r2SCAN meta-GGA run on Ag4Au4Ga (I4/mmm) finished: gallium 4p occupation number per atom = 2.6, occupied Ga 4p band centre relative to EF = -3.77 eV
r²SCAN+rVV10 run on As5AtTe7 (Cm) finished: tellurium 5p occupation number per atom = 4.1, mean energy of the filled tellurium 5p states measured from the valence band edge = -2.66 eV, astatine 6p occupation number per atom = 5.0, mean energy of the filled astatine 6p states measured from the valence band edge = -2.52 eV
r2SCAN meta-GGA run on AlLaOY2 (P4/mmm) finished: aluminum 3p occupation number per atom = 2.3, occupied Al 3p band centre relative to EF = -1.76 eV, oxygen 2p occupation number per atom = 4.8, occupied O 2p band centre relative to EF = -6.19 eV
r2SCAN meta-GGA run on Ac2MgO6Rh (P21/c) finished: oxygen 2p occupation number per atom = 4.9, occupied O 2p band centre relative to EF = -3.21 eV
r²SCAN+rVV10 run on C5H6N2O2S (P-1) finished: carbon 2p occupation number per atom = 2.4, mean energy of the filled carbon 2p states measured from the valence band edge = -5.85 eV, hydrogen 1s occupation number per atom = 0.6, mean energy of the filled hydrogen 1s states measured from the valence band edge = -5.71 eV, oxygen 2p occupation number per atom = 4.6, mean energy of the filled oxygen 2p states measured from the valence band edge = -3.70 eV
r²SCAN+rVV10 run on PdTe2V (Pmna) finished: palladium 4d occupation number per atom = 9.3, occupied Pd 4d band centre relative to EF = -3.69 eV, vanadium 3d occupation number per atom = 3.8, occupied V 3d band centre relative to EF = -1.62 eV, tellurium 5s occupation number per atom = 1.8, occupied Te 5s band centre relative to EF = -11.56 eV
r²SCAN+U run on BaCrF8In2 (P-1) finished: chromium 3d occupation number per atom = 4.3, mean energy of the filled chromium 3d states measured from the valence band edge = -0.96 eV, fluorine 2p occupation number per atom = 5.6, mean energy of the filled fluorine 2p states measured from the valence band edge = -4.51 eV
r²SCAN+rVV10 run on Ba2Sr4As3F2 (I4/mmm) finished: fluorine 2p occupation number per atom = 5.7, occupied F 2p band centre relative to EF = -8.78 eV
r²SCAN+rVV10 run on ScHBrCl (P63mc) finished: scandium 3d occupation number per atom = 1.7, hydrogen 1s occupation number per atom = 1.2, mean energy of the filled hydrogen 1s states measured from the valence band edge = -3.06 eV, bromine 4p occupation number per atom = 5.3, mean energy of the filled bromine 4p states measured from the valence band edge = -2.36 eV, chlorine 3p occupation number per atom = 5.4
r2SCAN meta-GGA run on CaLa2Au2 (P4/mbm) finished: lanthanum 5d occupation number per atom = 2.4, occupied La 5d band centre relative to EF = -1.88 eV, lanthanum 4f occupation number per atom = 0.2, occupied La 4f band centre relative to EF = -1.93 eV, gold 5d occupation number per atom = 9.6, occupied Au 5d band centre relative to EF = -4.95 eV
r2SCAN meta-GGA run on Al2Ga2Sn (P4/mbm) finished: tin 5s occupation number per atom = 1.5, occupied Sn 5s band centre relative to EF = -6.37 eV, tin 5p occupation number per atom = 2.2, occupied Sn 5p band centre relative to EF = -3.43 eV
r2SCAN meta-GGA run on NO2Sc6 (R-3) finished: scandium 3d occupation number per atom = 1.7, occupied Sc 3d band centre relative to EF = -1.77 eV, oxygen 2p occupation number per atom = 5.0, occupied O 2p band centre relative to EF = -6.35 eV, nitrogen 2p occupation number per atom = 4.2, occupied N 2p band centre relative to EF = -4.14 eV
r2SCAN meta-GGA run on GaO6TeY (P-31c) finished: yttrium 4d occupation number per atom = 1.0, mean energy of the filled yttrium 4d states measured from the valence band edge = -2.59 eV, gallium 4s occupation number per atom = 0.5, mean energy of the filled gallium 4s states measured from the valence band edge = -5.31 eV, gallium 4p occupation number per atom = 0.7, mean energy of the filled gallium 4p states measured from the valence band edge = -3.35 eV
r2SCAN meta-GGA run on AuC2CuV4 (P-6m2) finished: carbon 2p occupation number per atom = 3.3, occupied C 2p band centre relative to EF = -4.65 eV
r²SCAN+U run on Ba2ScWO6 (C2/m) finished: barium 5p occupation number per atom = 5.9, mean energy of the filled barium 5p states measured from the valence band edge = -12.97 eV, scandium 3d occupation number per atom = 1.3, mean energy of the filled scandium 3d states measured from the valence band edge = -4.65 eV, tungsten 5d occupation number per atom = 3.2, mean energy of the filled tungsten 5d states measured from the valence band edge = -5.53 eV
r2SCAN meta-GGA run on CaPtInGa (Cmc21) finished: platinum 5d occupation number per atom = 9.1, occupied Pt 5d band centre relative to EF = -3.47 eV, indium 5s occupation number per atom = 1.2, occupied In 5s band centre relative to EF = -5.74 eV, indium 5p occupation number per atom = 2.3, occupied In 5p band centre relative to EF = -2.96 eV